When the (10$\bar{1}$0) surface plane of hexagonal Pt$_5$Ba (space group No. 191) (terminated by half a layer of BaPt over Pt) is calculated with r²SCAN, the outer atoms move out from slab middle (Pt) is -0.22 Å and the outer atoms move out from slab middle (Ba) is -0.20 Å.
When monoclinic IrNiSe$_4$ (space group No. 10) is calculated with r2SCAN+rVV10, the states at the Fermi level per eV per atom of its element (Ni 3d) is 0.33, the states at the Fermi level per eV per atom of its element (Ir 5d) is 0.37 and the states at the Fermi level per eV per atom of its element (Se 4p) is 0.30.